First-principles data

Mg₂Cd₂ZnHgTe₆ (C2)
functional: CHGNet 0.3.0 (machine-learned potential)
unit cell volume (Z = 2): 827.8 Å³

BaCaSn2O6 (P4/mmm)
functional: PBEsol
unit cell volume: 135.6 Å³
number of formula units Z: 1

Cu₂InBS₄ (I4̄)
functional: r2SCAN+rVV10
unit-cell volume (16 atoms): 276.3 Å³

KNa₄I₅ (potassium sodium iodide) (Immm)
functional: r2SCAN
volume of the conventional unit cell: 719.4 Å³
number of atoms in the cell: 20

Cd₅S₃Se₂ (Cm)
functional: PBEsol
unit-cell volume (20 atoms): 520.1 Å³

BaFe₃PtSb₁₂ (barium iron platinum antimonide) (R3̄)
functional: r2SCAN
cell volume (hexagonal axes): 1186 Å³
number of formula units Z: 3

YCoGaTe₅ (yttrium cobalt gallium telluride) (P1)
functional: r2SCAN+rVV10
volume of the conventional unit cell: 1893 Å³
number of atoms in the cell: 64
volume per atom: 29.58 Å³

Y6PdTe2 (Pnma)
functional: r2SCAN+rVV10
cell volume: 1014 Å³
number of formula units Z: 4
volume per atom: 28.17 Å³

TaPtGe (tantalum platinum germanide) (P2₁/m)
functional: r2SCAN+SOC
unit cell volume (6 atoms): 96.96 Å³
volume per atom: 16.16 Å³

TiCrSn₂O₈ (titanium chromium tin oxide) (Immm)
functional: HSE06
cell volume V (24 atoms): 261.7 Å³

Zr₂Rh intermetallic (I4/mcm)
functional: PBEsol
unit cell volume (Z = 4): 230.4 Å³

Zr10AlGaSb6 (P-31m)
functional: PBEsol
cell volume V: 370.5 Å³
number of formula units Z: 1
volume per atom: 20.58 Å³

Ni₂InSi₂ (nickel indium silicide) (I4/mmm)
functional: r2SCAN
volume of the conventional unit cell (10 atoms): 146.9 Å³

Ba6CuIn2N (C2/m)
functional: r2SCAN
volume of the unit cell (20 atoms): 781.8 Å³
volume per atom: 39.09 Å³

Ca₅RhAg₄ intermetallic (P4/mmm)
functional: r2SCAN
unit cell volume: 238.0 Å³
number of atoms in the cell: 10

Sr₂Pt₂SbAs₃ (Amm2)
functional: PBEsol
unit cell volume: 366.7 Å³
number of atoms in the cell: 16

CsZnGaF₆ (cesium zinc gallium fluoride) (Imma)
functional: HSE06
cell volume (36 atoms): 562.3 Å³

hcp Sc
functional: SCAN
volume of the conventional unit cell (2 atoms): 49.78 Å³
volume per atom: 24.89 Å³

PbHgSe₂ (lead mercury selenide) (P3m1)
functional: rev-vdW-DF2
unit cell volume: 261.0 Å³
number of atoms in the cell: 8
volume per atom: 32.62 Å³

Mg₆Pt₂Ag intermetallic (P3̄m1)
functional: HSE06
unit cell volume (9 atoms): 160.0 Å³

ThPdSn intermetallic (F4̄3m)
functional: r2SCAN
conventional cell volume: 311.5 Å³
number of atoms in the cell: 12

Pt2S3Te (P1)
functional: rVV10
cell volume: 126.0 Å³
number of formula units Z: 1

Li₂SnI₆ (lithium tin iodide) (P3̄1c)
functional: r2SCAN+rVV10
conventional cell volume: 610.7 Å³
number of formula units Z: 2

MoSSe (Cm)
functional: PET-MAD-S 1.6+D3(BJ) (machine-learned potential)
unit-cell volume: 231.5 Å³
number of formula units Z: 4